Simulation summary

CuGeAsSe (R3m) / vdW-DF3-opt2 / unit cell volume (hexagonal axes) 264.3 Å³ / number of formula units Z 3 / volume per atom 22.03 Å³
pyrochlore Lu₂V₂O₇ / HSE06 / cell volume V 968.0 Å³ / number of atoms in the cell 88
AlNbO₄ (P4̄m2) / vdW-DF / conventional cell volume (Z = 1) 62.55 Å³
Ca₃Ni₂V₃O₁₂ (I4̄2d) / r²SCAN+U / volume of the conventional unit cell 1899 Å³ / number of formula units Z 8
KCaRhH6 (F-43m) / LDA / conventional cell volume 395.6 Å³ / number of atoms in the cell 36 / volume per atom 10.99 Å³
Hf₃Mn₂Pd (P4/mmm) / r2SCAN / cell volume (6 atoms) 98.05 Å³ / volume per atom 16.34 Å³
GaIn₂N₃ (Cmcm) / r²SCAN+rVV10 / volume of the conventional unit cell 323.3 Å³ / number of formula units Z 4 / volume per atom 13.47 Å³
tetragonal BaO₂ / r2SCAN / volume of the unit cell (6 atoms) 99.56 Å³ / volume per atom 16.59 Å³
hcp Cu / SCAN / cell volume V (2 atoms) 22.83 Å³
Co₄CuSe₈ (F4̄3m) / MACE-MPA-0 (machine-learned potential) / cell volume 1019 Å³ / number of formula units Z 4
HfNiGe₂Si₂ (F222) / LDA / volume of the conventional unit cell (Z = 4) 357.6 Å³
LaOs₃BeB (P6₃/mmc) / r2SCAN / conventional cell volume 171.8 Å³ / number of atoms in the cell 12 / volume per atom 14.32 Å³
Ge₄As₂Te₇ (R3m) / r²SCAN+D4 / volume of the unit cell (hexagonal axes, Z = 3) 1071 Å³ / volume per atom 27.45 Å³
Ti₆Tl₂O (I4/mmm) / r2SCAN / volume of the conventional unit cell 294.1 Å³ / number of atoms in the cell 18
Ca₄La₂As₃O₂ (I4/mmm) / r2SCAN / cell volume 508.6 Å³ / number of atoms in the cell 22
MgSe (Cmc2₁) / PET-OMAD-S (machine-learned potential) / unit-cell volume (Z = 4) 209.2 Å³